{"formula": "EuGa2", "sg": "No. 141", "xc": "PBE", "magnetic moment [μB per formula unit]": 7.13}
{"formula": "Rb6BaSnNb6O21", "sg": "No. 146", "xc": "r2SCAN", "magnetic moment [μB per formula unit]": 0.00}
{"formula": "Pt3Ag2", "sg": "R-3m", "xc": "r2SCAN+rVV10", "magnetic moment [μB per formula unit]": 0.00}
{"formula": "Sr6GaN2", "sg": "No. 12", "xc": "r2SCAN+rVV10", "magnetic moment [μB per formula unit]": 0.80}
{"formula": "CsRb2I2Br", "sg": "No. 139", "xc": "r2SCAN+rVV10", "magnetic moment [μB per formula unit]": 0.00}
{"formula": "triiron silicide (Fe3Si)", "sg": "No. 225", "xc": "LDA", "magnetic moment [μB per formula unit]": 4.62}
{"formula": "LiRh", "sg": "No. 187", "xc": "PBE", "magnetic moment [μB per formula unit]": 0.00}
{"formula": "Li3(TeO3)(OH)", "sg": "No. 164", "xc": "r2SCAN+rVV10", "magnetic moment [μB per formula unit]": 0.00}
{"formula": "AgHg3", "sg": "No. 63", "xc": "revTPSS", "magnetic moment [μB per formula unit]": 0.00}
{"formula": "BaLa2CuO5", "sg": "P4/mbm", "xc": "PBE", "magnetic moment [μB per formula unit]": 1.00}
{"formula": "IrCo3Ni2", "sg": "P-3m1", "xc": "PBEsol", "remark": "another spin order may be lower", "magnetic moment [μB per formula unit]": 6.53}
{"formula": "CrCo3Rh5", "sg": "No. 44", "xc": "PBEsol", "remark": "doubtful; another spin order may be lower", "magnetic moment [μB per formula unit]": 3.10}
{"formula": "Li2NiAl3", "sg": "No. 156", "xc": "PBE", "magnetic moment [μB per formula unit]": 0.00}
{"formula": "Y6Mn2Ga", "sg": "Immm", "xc": "r2SCAN", "magnetic moment [μB per formula unit]": 0.00}
{"formula": "ThOs4B4", "sg": "No. 86", "xc": "r2SCAN", "magnetic moment [μB per formula unit]": 0.00}
{"formula": "Mo2O2(PO4)(P2O7)", "sg": "No. 15", "xc": "r2SCAN+U", "magnetic moment [μB per formula unit]": 1.00}
{"formula": "SrThAs2", "sg": "No. 166", "xc": "r2SCAN+rVV10", "magnetic moment [μB per formula unit]": 0.00}
{"formula": "C6Cl2F4", "sg": "No. 12", "xc": "r2SCAN+rVV10", "magnetic moment [μB per formula unit]": 0.00}
{"formula": "FePtPdNi", "sg": "No. 47", "xc": "PW91", "magnetic moment [μB per formula unit]": 4.65}
{"formula": "ZrMoSe4", "sg": "No. 12", "xc": "HISS", "remark": "another spin order may be lower", "magnetic moment [μB per formula unit]": 2.00}
{"formula": "Ba2MnTeO6", "sg": "No. 225", "xc": "WC", "remark": "not the ground state", "magnetic moment [μB per formula unit]": 5.0}
{"formula": "Li2ZnGeS4", "sg": "No. 7", "xc": "r2SCAN", "magnetic moment [μB per formula unit]": 0.00}
{"formula": "RbZnScSe3", "sg": "No. 63", "xc": "r2SCAN", "magnetic moment [μB per formula unit]": 0.00}
{"formula": "C14 Laves phase ScRe2", "xc": "r2SCAN", "magnetic moment [μB per formula unit]": 0.00}